First-principles data

When LiIn3Mn4Sn4 in I4mm, #107 is calculated with PBEsol (remark: another spin order may be lower), the net moment is 11.31 μB/formula unit.
We ran r2SCAN on MgZnMn4S8 in I-4m2 and found that its magnetic moment is 0.00 μB per formula unit.
When URuH6 in R-3m is calculated with r2SCAN, the magnetic moment is 2.0 μB per formula unit.
When CdPuO4 in Cmmm is calculated with r2SCAN, the net moment is 0.00 μB per formula unit.
When In3NbS6 in P3m1, #156 is calculated with r2SCAN+rVV10 (remark: the magnetic order is undecided), the total spin moment per formula unit is 0.48 μB.
When Bi4Mn3ScO12 in C2, #5 is calculated with r2SCAN (remark: the magnetic order is undecided), the magnetic moment per formula unit is 12.0 μB.
When HfNi4Ag in F-43m, #216 is calculated with r2SCAN, the net magnetic moment is 0.00 μB per formula unit.
When Mn9Al2Si8O24(OH)8 in P-1, #2 is calculated with r2SCAN+U+rVV10 (remark: the magnetic order is undecided), the magnetic moment per formula unit is 5.00 μB.
When K3Au3As2 in R-3m, #166 is calculated with r2SCAN, the magnetic moment is 0.00 μB per formula unit.
When MnNiS4 in C2/m, #12 is calculated with HSE06 (remark: other calculations of this phase find no net moment), the net moment is 3.0 μB/formula unit.
When Co2FeTl in Fm-3m, #225 is calculated with r2SCAN+rVV10 (remark: another spin order may be lower), the magnetic moment is 5.64 μB per formula unit.
We ran WC on rutile chromium dioxide and found that its total magnetic moment per formula unit is 2.00 μB.
We ran r2SCAN+rVV10 on RhCo2Ni in Pmm2 (remark: another spin order may be lower) and found that its total magnetic moment is 5.49 μB per formula unit.
When CaHf(H2PO2)6 in R-3 is calculated with r2SCAN, the total magnetic moment per formula unit is 0.00 μB.
When Y2NiSnSe6 in Pnma, #62 is calculated with r2SCAN, the net moment is 0.00 μB/formula unit.
We ran r2SCAN on MgTlIn in P-62m and found that its total spin moment is 0.00 μB/formula unit.
We ran r2SCAN on ScNiB3 in P-6m2, #187 and found that its total magnetic moment per formula unit is 0.00 μB.
We ran PBE+U on tetragonal LaVO4 in I41/amd and found that its net moment per formula unit is 0.00 μB.
When MgNb2N4 in I41md is calculated with r2SCAN, the net moment per formula unit is 0.00 μB.
We ran AM05 on FePtNi2 in Pmmm, #47 (remark: another spin order may be lower) and found that its magnetic moment per formula unit is 4.29 μB.
When Cs2LiFeC6N6 in Fm-3m, #225 is calculated with PBEsol, the net moment per formula unit is 1.00 μB.
When Cs2BaMo2O8 in R-3m is calculated with r2SCAN+U, the net magnetic moment is 0.00 μB per formula unit.
When In3GaSb4 in P-43m is calculated with r2SCAN+rVV10, the total spin moment is 0.00 μB per formula unit.
When Fe4CoAl2 in R3m, #160 is calculated with r2SCAN, the net moment is 10.83 μB/formula unit.